| Crystal | Symmetry | System | Functional | Bulk modulus [GPa] |
|---|---|---|---|---|
| rhombohedral Sr2CaZn9 | R-3m, No. 166 | - | r2SCAN meta-GGA | 54 |
| trigonal IrSF | P3m1, No. 156 | - | PBEsol+D3(BJ)-ATM+SOC | 64 |
| M'-YTaO4 | P2/c | - | r2SCAN meta-GGA | 156 |
| Ba2CdWO6 | Fm-3m | on the lattice of Ba2MnWO6 | DFT (PBEsol) | 187 |
| trigonal SrMgAg2In2 | P-3m1, No. 164 | - | PET-MAD-S 1.6 (machine-learned potential) | 47 |
| rhombohedral Na2MnSnI6 | R3, No. 146 | - | DFT (PBEsol) | 21 |
| tetragonal Ca3Co(SeO3)4 | I4_1/a, No. 88 | - | r²SCAN+U | 51 |
| InGa2Cl7 | Pna21 | - | r²SCAN+rVV10 | 14 |
| orthorhombic Ti2P | Pnnm, No. 58 | - | r2SCAN meta-GGA | 156 |
| W4FeB4 | C2/m | - | DFT (PBEsol) | 362 |
| monoclinic Sr2SnIrO6 | P2_1/c, No. 14 | - | r2SCAN meta-GGA | 173 |
| rhombohedral InGeSe3 | R-3, No. 148 | - | r²SCAN+rVV10 | 32 |
| hexagonal Fe3Al2Ge | P6_3/mmc, No. 194 | - | r2SCAN meta-GGA | 143 |
| monoclinic Ca3CuAg | P2_1/m, No. 11 | - | r2SCAN meta-GGA | 32 |
| tetragonal MgCu2TiS4 | I-4, No. 82 | - | AM05 | 78 |
| tetragonal Ni4Pt2In2N | P4/mmm, No. 123 | - | r2SCAN meta-GGA | 189 |